With DFT-r2SCAN, we obtain for Mg2Pd3O8 (C2/m, #12) (at a temperature of 600 K) a frequency below which heat is carried (50%) of 78 cm-1 and a frequency below which heat is carried (90%) of 188 cm-1.

With DFT-r2SCAN, we obtain for Cu2InSe2S (Cc) a mean Bader charge (Cu) of 0.52 e, a mean Bader charge (In) of 1.15 e, a mean Bader charge (Se) of -0.69 e and a mean Bader charge (S) of -0.82 e.